We ran DFT-PBEsol on Ni12Pt3Co in #123 and found that its net spin moment is 0.67 μB per atom.
We ran DFT-r2SCAN on TmPdZn in P-62m (remark: 4f moments left out) and found that its net spin moment is 0.00 μB per atom.
When AlGd3O6 in #36 is calculated with DFT-r2SCAN, the net spin moment is 0.00 μB per atom.
When MnNa2F6 in #162 (spins alternating (10-10) planes) is calculated with TM, the net spin moment is 0.00 μB per atom.
When Hg2GdCa in #225 is calculated with DFT-r2SCAN, the net spin moment is 0.00 μB per atom.
When Ga3MgK2F12 in #224 is calculated with DFT-r2SCAN, the net spin moment is 0.00 μB per atom.
When YEuCl4 in #15 is calculated with r2SCAN+rVV10, the net spin moment is 1.17 μB per atom.
We ran r2SCAN+U on potassium manganate(V) (K3MnO4) in #121 and found that its net spin moment is 0.00 μB per atom.